Simulation summary

- intermetallic IrCu2Al3 in #65: LDA unit cell volume (12 atoms) 152.8 Å³
- intermetallic Th3In5 in #63: PBEsol unit cell volume (Z = 4) 856.7 Å³
- CuGa2AsSe2 in #8: r2SCAN unit cell volume 267.0 Å³, number of atoms in the cell 12, volume per atom 22.25 Å³
- silver nickel fluoride (AgNi4F12) in #48: r2SCAN unit cell volume (Z = 2) 417.2 Å³
- intermetallic MgTi3 in #194: r2SCAN unit cell volume (8 atoms) 149.1 Å³, volume per atom 18.64 Å³
- barium vanadium oxide (Ba3V2O8) in #166: PBEsol unit cell volume (hexagonal axes, Z = 3) 603.1 Å³, volume per atom 15.46 Å³
- As4Te3SeCl4 in #1: PET-OMat-S+D3(BJ) (machine-learned potential) unit cell volume 315.6 Å³, number of atoms in the cell 12, volume per atom 26.30 Å³
- intermetallic V6Nb in #148: BEEF-vdW unit cell volume (hexagonal axes, Z = 3) 297.9 Å³
- cesium cobalt tin oxide (CsCoSn3O8) in #8: PBE+U unit cell volume 365.3 Å³, number of atoms in the cell 26
- intermetallic Zr6CoAl2 in #189: PBEsol unit cell volume (Z = 1) 175.7 Å³
- intermetallic MoIr5Al4 in #123: PET-OMAD-S (machine-learned potential) unit cell volume (Z = 1) 136.0 Å³
- CrGeO4 in #109: r2SCAN unit cell volume 224.6 Å³, number of formula units Z 4